Computed values

Task: estimate the DFT (r2SCAN) result for tetragonal Ca₂AgGe (space group P4/mmm, #123).
Answer: average volume of calcium atoms by Bader partitioning 14.6 Å^3, average volume of silver atoms by Bader partitioning 33.2 Å^3 and average volume of germanium atoms by Bader partitioning 34.4 Å^3

Task: estimate the r2SCAN+rVV10 with HSE06 band edges result for a S-on-F substitution (S_{F}) in monoclinic tritin octafluoride (space group P2₁/c, #14) (crystallographic site 4e at (0.31, 0.04, 0.14), synthesis conditions most favoring the defect).
Answer: formation energy (charge 0, Fermi level at VBM) 1.50 eV and formation energy (charge -1, Fermi level at VBM) 3.18 eV